DFT results

[r2SCAN+rVV10] C₁₀H₁₄Cl₂MnN₂O₂ (space group P-1): Néel temperature = 3.6 K, TMF = 7.0 K, Curie-Weiss temperature θCW = -7.6 K, bandwidth of spin-wave excitations = 0.75 meV, fastest spin-wave speed = 0.57 km/s, velocity of the slowest spin waves = 0.08 km/s
[r2SCAN meta-GGA] Sc4PtIn3 (space group P4/mmm): Néel temperature = 170 K, TMF = 295 K, Curie-Weiss temperature θCW = 265 K, bandwidth of spin-wave excitations = 702 meV
[r2SCAN+U] K₃Cr(OH)₆ (space group R-3c): Néel temperature = 1.5 K, TMF = 4.5 K, Curie-Weiss temperature θCW = -4.3 K, bandwidth of spin-wave excitations = 0.79 meV, fastest spin-wave speed = 0.63 km/s, velocity of the slowest spin waves = 0.12 km/s
[r2SCAN+U] NaMn2VF8 (space group Cmmm): Néel temperature = 31 K, TMF = 49 K, Curie-Weiss temperature θCW = 19 K, bandwidth of spin-wave excitations = 20 meV, fastest spin-wave speed = 1.1 km/s, velocity of the slowest spin waves = 0.63 km/s
[r2SCAN+U] CrMoSiO₆ (space group P4₂nm): Néel temperature = 123 K, TMF = 339 K, Curie-Weiss temperature θCW = -78 K, bandwidth of spin-wave excitations = 161 meV, fastest spin-wave speed = 18 km/s, velocity of the slowest spin waves = 9.4 km/s
[r2SCAN+U+rVV10] niahite (NH₄MnPO₄·H₂O): Néel temperature = 12 K, TMF = 34 K, Curie-Weiss temperature θCW = -46 K, bandwidth of spin-wave excitations = 3.8 meV, fastest spin-wave speed = 1.4 km/s
[r2SCAN meta-GGA] rubidium manganese scandium selenide RbMnScSe₃ (space group Cmcm): Néel temperature = 154 K, TMF = 319 K, Curie-Weiss temperature θCW = -407 K, bandwidth of spin-wave excitations = 40 meV, fastest spin-wave speed = 24 km/s
[r2SCAN+U] KMoO(PO4)Cl (space group P4/nmm): Néel temperature = 4.3 K, TMF = 10 K, Curie-Weiss temperature θCW = -3.9 K, bandwidth of spin-wave excitations = 7.0 meV, fastest spin-wave speed = 4.8 km/s
[r2SCAN+U] La2CoGeO6 (space group P21/c): Néel temperature = 10 K, TMF = 20 K, Curie-Weiss temperature θCW = -44 K, bandwidth of spin-wave excitations = 5.6 meV, fastest spin-wave speed = 3.3 km/s
[r2SCAN meta-GGA] intermetallic CrCo₂Zn₂ (space group I4/mmm): Néel temperature = 304 K, TMF = 410 K, bandwidth of spin-wave excitations = 275 meV, fastest spin-wave speed = 25 km/s, velocity of the slowest spin waves = 18 km/s
[r2SCAN meta-GGA] yttrium iron silicide YFe₂Si₃ (space group Cmcm): Néel temperature = 556 K, TMF = 988 K, Curie-Weiss temperature θCW = 803 K, bandwidth of spin-wave excitations = 668 meV
[r2SCAN meta-GGA] intermetallic Ti₄Nb₃Pd (space group Pmmm) (remark: The state that began with all its spins parallel has moments of quite other sizes, and lies 6.7 meV per spin above this order in r2SCAN, which is far less than in the model. So its spins don't follow the model, and none of these values can be relied on): Néel temperature = 189 K, TMF = 260 K, Curie-Weiss temperature θCW = 43 K, bandwidth of spin-wave excitations = 161 meV